Simulation summary

We ran r²SCAN with HSE06 band edges on substitutional C on the N site in monoclinic Al7BN8 (Cm) (Wyckoff site 2a, x = 0.42, y = 0, z = 0.67) (remark: further charges may be stable) and found that its zero phonon line (electron capture at charge 0) is 3.03 eV, its mean phonon energy (electron capture at charge 0) is 89 meV and its emission peak if radiative (electron capture at charge 0) is 2.31 eV.
When In vacancy in ZnIn2Te3Se (P1) (site 1a at 0.48 0.52 1.0) is calculated with r²SCAN+rVV10 with HSE06 band edges, the zero phonon line (electron capture at charge +1) is 1.06 eV, the relaxation energy (electron capture at charge +1) is 0.49 eV, the emission peak if radiative (electron capture at charge +1) is 0.56 eV and the emission width at 300 K (electron capture at charge +1) is 0.38 eV.